First-principles data

orthorhombic Ge3MnO8 (space group Cmmm) was studied in hybrid DFT (HSE06), where its calculated least direct gap equals 3.27 eV and its calculated band gap with spin-orbit coupling equals 3.09 eV.
Within hybrid DFT (HSE06), triclinic Ba7MgN24W8 (space group P1) is found to have a calculated least direct gap of 2.30 eV, a calculated band gap with spin-orbit coupling of 2.19 eV, a density of 6.97 g/cm³ and an energy above competing phases of 127 meV/atom.
orthorhombic IrO8PbY2 (space group Cmmm) was studied in hybrid DFT (HSE06), where its calculated least direct gap equals 0.80 eV.
Within hybrid DFT (HSE06), trigonal O2STm2 (space group P-3m1) (remark: 4f levels left out) is found to have a calculated least direct gap of 4.25 eV.
Within hybrid DFT (HSE06), Rb2VF5 (space group P4/mmm) is found to have a calculated least direct gap of 3.79 eV.
Within hybrid DFT (HSE06), monoclinic Br8IrZn2 (space group C2/m) is found to have a calculated least direct gap of 1.06 eV.
tetragonal GdRbTe4 (space group P4/nbm) was studied in hybrid DFT (HSE06), where its calculated least direct gap equals 0.92 eV and its calculated band gap with spin-orbit coupling equals 0.71 eV.
Within hybrid DFT (HSE06), monoclinic KLuS4Si (space group P2_1) is found to have a calculated least direct gap of 4.05 eV and a calculated band gap with spin-orbit coupling of 3.98 eV.
Within hybrid DFT (HSE06), triclinic CuO3Pd (space group P-1) is found to have a calculated least direct gap of 2.50 eV.
monoclinic F3Mn (space group C2/c) was studied in hybrid DFT (HSE06), where its calculated least direct gap equals 2.38 eV.
tetragonal O5S2Tb2Ti2 (space group I4/mmm) was studied in GW (G0W0@r²SCAN) (remark: 4f levels left out), where its calculated least direct gap equals 2.51 eV, its quasiparticle weight at valence top equals 0.78 and its quasiparticle weight at conduction bottom equals 0.74.
cubic Bi4Ce3Pd3 (space group I-43d) was studied in rev-vdW-DF2, where its calculated least direct gap equals 0.25 eV.
Within hybrid DFT (HSE06), orthorhombic O3PrSc (remark: 4f levels left out) is found to have a calculated least direct gap of 6.09 eV. In experiments on it, the band gap is 4.74 eV.
triclinic C3H4ON2S (space group P-1) was studied in hybrid DFT (HSE06), where its calculated least direct gap equals 3.89 eV and its calculated band gap with spin-orbit coupling equals 3.80 eV.
MgZnPtO4 (space group Imma) was studied in GW (G0W0@r²SCAN), where its calculated least direct gap equals 3.02 eV, its quasiparticle weight at valence top equals 0.76, its quasiparticle weight at conduction bottom equals 0.80, its calculated band gap with spin-orbit coupling equals 3.08 eV and its calculated least direct gap with spin-orbit coupling equals 3.08 eV.
rhombohedral Cs3PaS8Tm3 (space group R-3m) was studied in hybrid DFT (HSE06) (remark: 4f levels left out), where its calculated least direct gap equals 1.72 eV.
Bi2Ti2O7 (space group C2/m) was studied in GW (G0W0@r²SCAN), where its calculated least direct gap equals 4.24 eV, its quasiparticle weight at valence top equals 0.77, its quasiparticle weight at conduction bottom equals 0.81, its calculated band gap with spin-orbit coupling equals 3.84 eV and its calculated least direct gap with spin-orbit coupling equals 3.84 eV. Experimentally, Bi2Ti2O7 (Fd-3m) has a band gap of 3.0 eV.
Within r²SCANh, orthorhombic AlBaHfP3 (space group Cmcm) is found to have a calculated least direct gap of 0.48 eV, a density of 5.19 g/cm³ and an energy above competing phases of 18 meV/atom.
Within hybrid DFT (HSE06), monoclinic O8P2RaZr (space group C2/m) is found to have a calculated least direct gap of 6.23 eV, a calculated band gap with spin-orbit coupling of 6.15 eV and a calculated least direct gap with spin-orbit coupling of 6.21 eV.
Within DFT (r2SCAN), monoclinic BiInO4 (space group P2/c) is found to have a calculated least direct gap of 0.25 eV and a calculated band gap with spin-orbit coupling of 0.26 eV.
monoclinic FMoO4Sm (space group P2_1/c) was studied in hybrid DFT (HSE06) (remark: 4f levels left out), where its calculated least direct gap equals 5.60 eV and its calculated band gap with spin-orbit coupling equals 5.48 eV.
rhombohedral BiFeO3 was studied in rVV10, where its calculated least direct gap equals 0.90 eV.
Within hybrid DFT (HSE06), orthorhombic CuSrTbTe3 (space group Cmcm) (remark: 4f levels left out) is found to have a calculated least direct gap of 1.46 eV, a calculated band gap with spin-orbit coupling of 0.94 eV and a calculated least direct gap with spin-orbit coupling of 1.28 eV.
orthorhombic AsCs5F2S4 (space group Amm2) was studied in hybrid DFT (HSE06), where its calculated least direct gap equals 3.17 eV.